| Crystal | Space group | System | Functional | Result |
|---|---|---|---|---|
| HfNiIrSn | #216 | - | DFT (r2SCAN) | volume 16.3 Å³/atom |
| AlN | - | Gd replacing Al | r2SCAN with HSE06 band edges | zero phonon line (electron capture at charge +1) 5.03 eV; relaxation energy (electron capture at charge +1) 0.68 eV; mean phonon energy (electron capture at charge +1) 71 meV; lower bound on the Huang Rhys factor (electron capture at charge +1) 9.6; classical barrier to nonradiative capture (electron capture at charge +1) 6.92 eV; emission peak if radiative (electron capture at charge +1) 4.35 eV |
| CrB-type YGe | #63 | - | r2SCAN, from the optical spectrum | plasma energy of the free electrons 3.86 eV |
| YMnO4 | #141 | - | r2SCAN+U | bulk over shear modulus 2.66; longitudinal sound speed 6.80 km/s; transverse sound speed 3.40 km/s; mean sound speed 3.82 km/s; Debye temperature 483 K; minimum lattice thermal conductivity 1.4 W/(m K) |